Simulation summary

Task: estimate the r2SCAN+rVV10 result for Bi2 Cd1 Eu1 (I4/mmm).
Answer: heat of formation -0.60 eV per atom

Q: What does r2SCAN+rVV10 give for C7H10N2O2 (P-1)?
A: The heat of formation is -0.22 eV per atom.

Task: estimate the PBEsol result for Cs1 Hf2 In1 O12 Rb3 Sb1 Zr1 (P3m1).
Answer: heat of formation -2.40 eV per atom

Q: What does r2SCAN give for Ca1 Pt4 Sr2 Zn3 (P-4m2)?
A: The heat of formation is -0.76 eV per atom.

Q: What does r2SCAN+rVV10 give for Ag1 Se6 Tl3 Zr2 (C2/m)?
A: The heat of formation is -0.98 eV per atom.

Q: What does r2SCAN+SOC give for N2 Ta1 W1 (Cmc21)?
A: The heat of formation is -0.74 eV per atom.

Q: What does r2SCAN+rVV10 give for Sn6As2TeSe3 (C2/m)?
A: The heat of formation is -0.25 eV per atom.

Q: What does r2SCAN give for NASICON-type AgHf2(PO4)3?
A: The heat of formation is -2.78 eV per atom.